Simulation summary

r2SCAN with independent particles and HSE06's gap predicts that CaSn₂O₃ in Pnma has a spread of the absorption onset energy E_onset between polarisations of 0.45 eV, a high-frequency dielectric constant ε_∞ in the independent-particle approximation of 5.00, a theoretical maximum solar cell efficiency for a film 500 nm thick of 8.4 % and an absorption coefficient at 589 nm of 0.00 per μm. r2SCAN+rVV10 with independent particles and HSE06's gap predicts that lithium niobite (LiNbO₂) has a spread of the absorption onset energy E_onset between polarisations of 0.52 eV, a high-frequency dielectric constant ε_∞ in the independent-particle approximation of 7.79, a theoretical maximum solar cell efficiency for a film 500 nm thick of 14.1 % and an absorption coefficient at 589 nm of 0.00 per μm.